* GaMo3Te3 (P63/m): r²SCAN+rVV10 energy above hull 83 meV/atom, cohesive energy 4.29 eV/atom, states at Fermi level 0.07 per eV per atom, unenhanced Sommerfeld coefficient 1.26 mJ/(mol K²), density 7.30 g/cm³, formation energy with spin-orbit coupling -0.200 eV/atom
* Rh3Zn7 (C2/m): r2SCAN meta-GGA energy above hull 14 meV/atom, cohesive energy 3.06 eV/atom, states at Fermi level 0.26 per eV per atom, unenhanced Sommerfeld coefficient 6.2 mJ/(mol K²), density 9.43 g/cm³
* ScFeSi (P4/nmm), (100) surface, 11.7 Å film: PBEsol+DMFT electronic heat capacity coefficient γ 14.565 mJ/(mol K²)
* D022 niobium trialuminide (NbAl3): PBEsol+DMFT electronic heat capacity coefficient γ 1.704 mJ/(mol K²)
* TaCo2B2 (P21/m): r2SCAN meta-GGA energy above hull 70 meV/atom, cohesive energy 6.39 eV/atom, states at Fermi level 0.45 per eV per atom, unenhanced Sommerfeld coefficient 5.35 mJ/(mol K²), density 11.11 g/cm³, formation energy with spin-orbit coupling -0.433 eV/atom
* BiPd12Hf3 (P4/mmm): r2SCAN meta-GGA energy above hull 7 meV/atom, cohesive energy 5.13 eV/atom, states at Fermi level 0.37 per eV per atom, unenhanced Sommerfeld coefficient 14.1 mJ/(mol K²), density 12.98 g/cm³, formation energy with spin-orbit coupling -0.706 eV/atom
* CaCu3Zn2 (P6/mmm): r2SCAN meta-GGA energy above hull 0.0 meV/atom, cohesive energy 2.98 eV/atom, states at Fermi level 0.35 per eV per atom, unenhanced Sommerfeld coefficient 4.92 mJ/(mol K²), density 6.41 g/cm³
* melt-quenched amorphous Ge0.4Se0.39S0.21: r²SCAN+rVV10 (remark: a learned potential made the glass) vibrational entropy at 300 K 4.46 k_B per atom, zero-point energy 31.6 meV/atom
* V5Pt (Cmmm): PBEsol+DMFT electronic heat capacity coefficient γ 15.858 mJ/(mol K²)
* CoMnGe (P3m1): r2SCAN meta-GGA specific heat at 300 K 0.384 J/(g K), electrons part of heat capacity 0.9 J/(mol K)
* Ir2RuNi2 (Immm): r2SCAN meta-GGA energy above hull 59 meV/atom, cohesive energy 5.94 eV/atom, states at Fermi level 1.21 per eV per atom, unenhanced Sommerfeld coefficient 14.20 mJ/(mol K²), density 15.7 g/cm³, formation energy with spin-orbit coupling 0.020 eV/atom
* WGeAs (C2/m): a learned potential, harmonic, at constant volume, without any electrons' part, on a structure that the potential relaxed and DFT didn't harmonic heat capacity at 298 K by a learned potential 69.6 J/(mol K)
* Mg3In12Bi (P4/mmm): r2SCAN meta-GGA cohesive energy 2.30 eV/atom, states at Fermi level 0.41 per eV per atom, unenhanced Sommerfeld coefficient 15.4 mJ/(mol K²), density 6.82 g/cm³, formation energy with spin-orbit coupling -0.037 eV/atom
* MgCrO4 (C2/m): r2SCAN meta-GGA isochoric heat capacity (50 K) 16.2 J/(mol K), isochoric heat capacity (100 K) 43.8 J/(mol K), isochoric heat capacity (200 K) 84.6 J/(mol K), isochoric heat capacity (298 K) 106.2 J/(mol K), isochoric heat capacity (600 K) 133.2 J/(mol K), isochoric heat capacity (1000 K) 143.4 J/(mol K)
* NiAgSe3 (C2/m): r2SCAN meta-GGA energy above hull 57 meV/atom, cohesive energy 3.20 eV/atom, states at Fermi level 0.13 per eV per atom, unenhanced Sommerfeld coefficient 1.50 mJ/(mol K²), density 6.61 g/cm³
* Pd3Au2In4 (C2/m): r2SCAN meta-GGA energy above hull 66 meV/atom, cohesive energy 3.58 eV/atom, states at Fermi level 0.28 per eV per atom, unenhanced Sommerfeld coefficient 6.03 mJ/(mol K²), density 11.56 g/cm³, formation energy with spin-orbit coupling -0.391 eV/atom
* CdMg23Sr6 (Fm-3m): r²SCAN, quasi-harmonic to first order, at constant pressure, with the electrons' part, if any heat capacity at constant pressure at 300 K by r2SCAN 738 J/(mol K)
* NiCoTi4 (P4/mcc): r2SCAN meta-GGA energy above hull 66 meV/atom, cohesive energy 4.90 eV/atom, states at Fermi level 1.15 per eV per atom, unenhanced Sommerfeld coefficient 16.32 mJ/(mol K²), density 5.82 g/cm³
* C10H14MnN8O2 (P-1): r²SCAN+rVV10 isochoric heat capacity (50 K) 102 J/(mol K), isochoric heat capacity (100 K) 203 J/(mol K), isochoric heat capacity (200 K) 315 J/(mol K), isochoric heat capacity (298 K) 385 J/(mol K), isochoric heat capacity (600 K) 556 J/(mol K), isochoric heat capacity (1000 K) 682 J/(mol K)
* Ti4O5 (I4/m), +3% uniaxial strain along [001]: PBEsol+DMFT electronic heat capacity coefficient γ 13.392 mJ/(mol K²)
* ZnRh2Zr (Fm-3m): r2SCAN meta-GGA energy above hull 0.0 meV/atom, cohesive energy 5.36 eV/atom, states at Fermi level 0.18 per eV per atom, unenhanced Sommerfeld coefficient 1.72 mJ/(mol K²), density 9.82 g/cm³
* melt-quenched amorphous Zn0.66Al0.34O1.17: r²SCAN+rVV10 (remark: a learned potential made the glass) vibrational entropy at 300 K 2.42 k_B per atom, zero-point energy 70.5 meV/atom
* Rh2BaO6 (P-31m): r2SCAN meta-GGA energy above hull 38 meV/atom, cohesive energy 4.65 eV/atom, states at Fermi level 0.14 per eV per atom, unenhanced Sommerfeld coefficient 3.06 mJ/(mol K²), density 5.50 g/cm³
* melt-quenched amorphous Te0.5Sb0.32Se0.18: r²SCAN+rVV10 (remark: a learned potential made the glass) vibrational entropy at 300 K 5.97 k_B per atom, zero-point energy 17.7 meV/atom